DFT results

DFT (LDA) gives a Fe$_\text{i}$ center in TaTi$_{2}$C$_{2}$ [#15] an E$_{b}$ of one added Fe atom of -2.22 eV, a partial atomic volume of a single added Fe atom of 9.9 Å³ and a net spin moment change of the simulation cell after inserting one iron atom of 0.00 μB.